PBEsol gives SnSi$_{4}$GeC$_{4}$ (Cm, #8) a unit cell volume of 260.0 Å³ and a number of formula units Z of 2. SCAN+rVV10 predicts that MgPb$_{2}$SnS$_{4}$ (P2/m, #10) has a unit cell volume of 188.1 Å³ and a number of formula units Z of 1. PET-MAD-S 1.6 (machine-learned potential) gives MgCdZn$_{2}$Te$_{4}$ (Amm2, #38) a unit cell volume (16 atoms) of 501.5 Å³ and a volume per atom of 31.34 Å³. Stillinger-Weber (force field) predicts that HgZn$_{4}$Se$_{4}$Te (Imm2, #44) has a unit cell volume of 499.2 Å³ and a number of atoms in the cell of 20. PET-MAD-S 1.6 (machine-learned potential) gives SiGe$_{7}$ (P-43m, #215) a unit cell volume of 180.3 Å³ and a number of atoms in the cell of 8. GFN1-xTB (tight binding) gives InGa2As3 (Cm) a unit cell volume (Z = 2) of 292.8 Å³. r2SCAN gives CdHg$_{2}$ZnS$_{4}$ (Amm2, #38) a unit cell volume of 385.8 Å³ and a number of formula units Z of 2. MACE-MPA-0 (machine-learned potential) predicts that NiAu5Cu6 (Cmmm) has a unit cell volume of 348.5 Å³ and a number of atoms in the cell of 24. r2SCAN+rVV10 predicts that TaMo$_{4}$S$_{6}$Se$_{4}$ (P3m1, #156) has a unit cell volume of 287.8 Å³ and a number of atoms in the cell of 15. HSE06 gives Ga$_{2}$Se$_{3}$S$_{2}$ (Cm, #8) a unit cell volume of 341.5 Å³ and a number of formula units Z of 2. HSE06+D3 predicts that PbZrS$_{3}$ (Pnma, #62) has a unit cell volume (Z = 4) of 449.8 Å³. HSE06 predicts that Ba$_{2}$LaNbO$_{6}$ (C2/m, #12) has a unit cell volume of 321.0 Å³ and a number of atoms in the cell of 20. SevenNet-0 (machine-learned potential) predicts that MoTaW2 (P4mm) has a unit cell volume of 66.40 Å³ and a number of formula units Z of 1. HSE06 gives In$_{2}$GeS (I-42d, #122) a unit cell volume (Z = 4) of 446.0 Å³. r2SCAN predicts that PbB$_{2}$SnO$_{6}$ (R-3, #148) has a unit cell volume (hexagonal axes) of 364.3 Å³ and a number of atoms in the cell of 30. r2SCAN predicts that YPd$_{2}$Au$_{4}$ (I4/mmm, #139) has a unit cell volume (Z = 2) of 257.7 Å³. PBEsol predicts that Zn$_{2}$STe (I-42d, #122) has a unit cell volume of 371.5 Å³, a number of atoms in the cell of 16 and a volume per atom of 23.22 Å³. HSE06 predicts that SrScCuTe$_{3}$ (Cmcm, #63) has a unit cell volume of 670.6 Å³ and a number of formula units Z of 4. SG4 predicts that CsCl-type RhIn (Pm-3m, #221) has a unit cell volume (Z = 1) of 32.46 Å³. PBEsol predicts that Ba$_{2}$Mn$_{2}$O$_{5}$ (P4/mmm, #123) (remark: not the ground state) has a unit cell volume of 122.0 Å³, a number of atoms in the cell of 9 and a volume per atom of 13.55 Å³. r2SCAN gives Ru$_{4}$GeSi$_{3}$ (R3, #146) a unit cell volume (hexagonal axes) of 321.0 Å³ and a number of atoms in the cell of 24. r2SCAN gives Cu3IrIn8 (Pm-3m) a unit cell volume (12 atoms) of 251.8 Å³. r2SCAN gives KInS2 (I-42d) a unit cell volume (Z = 4) of 463.2 Å³. PBEsol gives CsClF$_{2}$ (C2/m, #12) a unit cell volume of 225.2 Å³ and a number of formula units Z of 2.